DFT results

cubic PdPtCu₄ (F4̄3m); r2SCAN; unit cell volume (Z = 4): 302.6 Å³
tetragonal V₂AgCu (P4mm); AM05; unit cell volume (Z = 1): 54.59 Å³
tetragonal CaMg₄PbGe₂ (P4/mmm); r2SCAN; unit cell volume: 190.9 Å³; number of atoms in the cell: 8; volume per atom: 23.86 Å³
trigonal BiSF (P3m1); BLYP+D3; cell volume (Z = 1): 67.34 Å³
HfTi3 (P-6m2); RPBE; unit cell volume (4 atoms): 76.95 Å³
trigonal PdSeS (P3m1); rVV10; conventional cell volume (Z = 1): 58.55 Å³
cubic Cs₂Sn₂O₃ (I2₁3); PBE; cell volume V (28 atoms): 768.6 Å³
hexagonal BaPd₃Cu₂ (P6/mmm); r2SCAN; conventional cell volume (6 atoms): 108.8 Å³